| compound | symmetry | functional | result |
|---|---|---|---|
| Mg2CrO2(BO3) | Pbam, no. 55 | r²SCAN+U | electrons per atom (filled shells, Cr 3d) 4.1; band centre from the valence band top (filled shells, Cr 3d) -1.94 eV; electrons per atom (filled shells, B 2p) 1.0; band centre from the valence band top (filled shells, B 2p) -5.62 eV; electrons per atom (filled shells, O 2p) 5.2; band centre from the valence band top (filled shells, O 2p) -3.49 eV |
| V4Cr2Ga | R-3m | DFT-r2SCAN | electrons per atom (filled shells, Ga 4p) 2.8; band centre from the Fermi level (filled shells, Ga 4p) -2.86 eV |
| Ca3Ag2F8 | P2/m, no. 10 | DFT-r2SCAN | electrons per atom (filled shells, Ag 4d) 9.9; band centre from the valence band top (filled shells, Ag 4d) -1.07 eV; electrons per atom (filled shells, F 2p) 5.8; band centre from the valence band top (filled shells, F 2p) -3.27 eV |
| La3Rh2Cu2Si4 | Immm, no. 71 | DFT-r2SCAN | electrons per atom (filled shells, La 5d) 2.2; band centre from the Fermi level (filled shells, La 5d) -2.45 eV; electrons per atom (filled shells, La 4f) 0.2; band centre from the Fermi level (filled shells, La 4f) -2.00 eV; electrons per atom (filled shells, Rh 4d) 8.3; band centre from the Fermi level (filled shells, Rh 4d) -3.28 eV |
| HfZr2 | Cmcm, no. 63 | DFT-r2SCAN | electrons per atom (filled shells, Hf 5d) 3.0; band centre from the Fermi level (filled shells, Hf 5d) -1.67 eV; electrons per atom (filled shells, Zr 4d) 3.1; band centre from the Fermi level (filled shells, Zr 4d) -1.60 eV |
| SrY2S4 | I-42d, no. 122 | DFT-r2SCAN | electrons per atom (filled shells, Y 4d) 1.8; electrons per atom (filled shells, S 3p) 4.9; band centre from the valence band top (filled shells, S 3p) -1.97 eV |
| Ta2V2Mo3 | C2/m, no. 12 | DFT-r2SCAN | electrons per atom (filled shells, Ta 5d) 4.0; band centre from the Fermi level (filled shells, Ta 5d) -2.08 eV; electrons per atom (filled shells, V 3d) 3.9; band centre from the Fermi level (filled shells, V 3d) -1.37 eV; electrons per atom (filled shells, Mo 4d) 5.3; band centre from the Fermi level (filled shells, Mo 4d) -2.19 eV |
| Au2MnAl | Fm-3m, no. 225 | DFT-r2SCAN | electrons per atom (filled shells, Au 5d) 9.6; band centre from the Fermi level (filled shells, Au 5d) -5.53 eV; electrons per atom (filled shells, Mn 3d) 5.5; band centre from the Fermi level (filled shells, Mn 3d) -3.42 eV; electrons per atom (filled shells, Al 3p) 2.8; band centre from the Fermi level (filled shells, Al 3p) -4.20 eV |